Pnma TiSi(001)/Fd-3m Ag2MoO4(111) junction
functional: r2SCAN+rVV10
remark: this method failed a lab check: work of separation
work of separation (WoS): 2.13 J/m^2

Fm-3m Ir(111)/Pm-3m LaZn(111) junction
functional: r2SCAN+rVV10
work of separation (WoS): 3.64 J/m^2
shortest nearest-neighbor distance across the interface: 2.55 Å
contact potential difference (CPD): 3.13 eV

F-43m CdTe(111)B/R-3m Tl2O(0001) junction
functional: r2SCAN+rVV10
work of separation (WoS): 0.42 J/m^2
shortest nearest-neighbor distance across the interface: 2.85 Å
interface dipole barrier: 0.73 eV

I4/mmm BaO2(001)/Pnma BiCuS2(001) junction
functional: r2SCAN+rVV10
work of separation (WoS): 0.362 J/m^2
shortest nearest-neighbor distance across the interface: 3.07 Å
interface dipole barrier: -0.272 eV

bilayer PtSeS
functional: r2SCAN+rVV10
remark: this method failed a lab check: work of separation
reversible work of separation per unit interface area: 0.340 J/m^2

F-43m Li2AgSb(110)/Pm-3m KZnF3(110) junction
functional: r2SCAN+rVV10
work of separation (WoS): 1.07 J/m^2
shortest nearest-neighbor distance across the interface: 1.77 Å
interface dipole barrier: 0.35 eV

Ag(001)/Al-ended Ti2AlN(0001)
functional: r2SCAN+rVV10
interfacial cleavage energy: 2.35 J/m^2
adhesion work (no more than twice the surface energy of the metal): 2.35 J/m^2
equilibrium contact angle: 35 degrees
interfacial distance: 2.09 Å

P-3m1 HfS2(0001)/P212121 KAs(010) junction
functional: r2SCAN+rVV10
work of separation (WoS): 0.44 J/m^2
shortest nearest-neighbor distance across the interface: 3.02 Å
interface dipole barrier: 3.09 eV

Cmcm TaB(010)/Pmc21 InGaN2(010) [wurtzite (10-10)] junction
functional: r2SCAN+rVV10
remark: this method failed a lab check: work of separation
work of separation (WoS): 3.68 J/m^2

Fm-3m Al(100) on P-3m1 BaMg2P2(10-11), fit 3
functional: r2SCAN+rVV10
remark: this method failed a lab check: work of separation
work of separation (WoS): 0.807 J/m^2

R-3c AlF3(01-12) on P2/c ScTaO4(010)
functional: r2SCAN+rVV10
work of separation (WoS): 1.11 J/m^2
shortest nearest-neighbor distance across the interface: 1.91 Å
interface dipole barrier: 2.54 eV

Fd-3m ZrW2(110) on R-3 ZnSnF6(01-12)
functional: r2SCAN+rVV10
remark: this method failed a lab check: work of separation
work of separation (WoS): 2.92 J/m^2

I4/mmm ZrH2(101) on R-3c GaF3(10-11), fit 2
functional: r2SCAN+rVV10
remark: this method failed a lab check: work of separation
work of separation (WoS): 1.42 J/m^2

Fm-3m CaS(100) on I4/mmm Sr3Ti2O7(001), fit 2
functional: r2SCAN+rVV10
work of separation (WoS): 0.466 J/m^2
shortest nearest-neighbor distance across the interface: 2.29 Å
interface dipole barrier: 0.802 eV

Fm-3m Pb(110)/Pm-3m KZnF3(110) junction
functional: r2SCAN+rVV10
remark: this method failed a lab check: work of separation
work of separation (WoS): 0.286 J/m^2

P21/c MoO2(010)/Cmcm ScSi(001) junction, lattice match 4
functional: r2SCAN+rVV10
work of separation (WoS): 2.31 J/m^2
shortest nearest-neighbor distance across the interface: 1.89 Å
contact potential difference (CPD): 2.41 eV

P21/m Bi2In4S9(001)/Pnma Bi2S3(100) junction
functional: r2SCAN+rVV10
work of separation (WoS): 0.599 J/m^2
shortest nearest-neighbor distance across the interface: 2.69 Å
interface dipole barrier: 0.220 eV

R-3m RbLuS2(0001)/Pm-3m SrTiO3(100) junction
functional: r2SCAN+rVV10
work of separation (WoS): 0.501 J/m^2
shortest nearest-neighbor distance across the interface: 2.90 Å
interface dipole barrier: -2.74 eV

Pnnm CaCl2(010)/I-42d CuGaS2(110) junction
functional: r2SCAN+rVV10
work of separation (WoS): 0.412 J/m^2
shortest nearest-neighbor distance across the interface: 2.28 Å
interface dipole barrier: -0.0691 eV

R-3m GeSb2Te4(0001)/Fddd RuGa2(010) junction
functional: r2SCAN+rVV10
work of separation (WoS): 1.11 J/m^2
shortest nearest-neighbor distance across the interface: 2.60 Å

Fm-3m Al(100)/Pca21 CoAsS(010) junction
functional: r2SCAN+rVV10
remark: this method failed a lab check: work of separation
work of separation (WoS): 1.58 J/m^2

P-4m2 AlInP2(001) [zincblende (100)]/Fm-3m LiF(100) junction
functional: r2SCAN+rVV10
work of separation (WoS): 0.397 J/m^2
shortest nearest-neighbor distance across the interface: 2.39 Å
interface dipole barrier: 1.11 eV

Fm-3m Co2MnGe(111)/P-3m1 BaMg2As2(0001) junction
functional: r2SCAN+rVV10
remark: this method failed a lab check: work of separation
work of separation (WoS): 2.27 J/m^2

Pm-3n Nb3Sn(100)/Fm-3m Au(100) junction, lattice match 4
functional: r2SCAN+rVV10
work of separation (WoS): 3.60 J/m^2
shortest nearest-neighbor distance across the interface: 2.63 Å
contact potential difference (CPD): -1.44 eV

P63mc AlN(10-10)/P63mc PbI2(0001) [4H polytype] junction
functional: r2SCAN+rVV10
work of separation (WoS): 0.342 J/m^2
shortest nearest-neighbor distance across the interface: 2.89 Å
interface dipole barrier: 0.628 eV

Pnma PdGe(011) on P63/mmc Mg(0001)
functional: r2SCAN+rVV10
work of separation (WoS): 1.73 J/m^2
shortest nearest-neighbor distance across the interface: 2.54 Å
contact potential difference (CPD): 0.827 eV

P21/m ZrS3(001)/R-3m Bi2Se3(0001) junction
functional: r2SCAN+rVV10
work of separation (WoS): 0.29 J/m^2
shortest nearest-neighbor distance across the interface: 3.59 Å
interface dipole barrier: -0.08 eV

Im-3m Mo(110)/I-42d CuGaSe2(101) junction
functional: r2SCAN+rVV10
remark: this method failed a lab check: work of separation
work of separation (WoS): 2.36 J/m^2

I-42d CuAlTe2(001)/F-43m CuI(100) junction, lattice match 2
functional: r2SCAN+rVV10
interfacial separation energy per unit area: 1.21 J/m^2
distance between the closest film and substrate atoms: 2.51 Å
interface dipole potential step: -0.15 eV

Pbca PdSe2(001)/P3121 Te(10-10) junction
functional: r2SCAN+rVV10
work of separation (WoS): 0.377 J/m^2
shortest nearest-neighbor distance across the interface: 3.32 Å
interface dipole barrier: 0.0479 eV

Fm-3m ZrC(100)/Cmce BaB2Se6(001) junction
functional: r2SCAN+rVV10
remark: this method failed a lab check: work of separation
work of separation (WoS): 0.53 J/m^2

Fm-3m Cu(111) on C2/c Y2GeO5(20-1), fit 3
functional: r2SCAN+rVV10
remark: this method failed a lab check: work of separation
work of separation (WoS): 0.957 J/m^2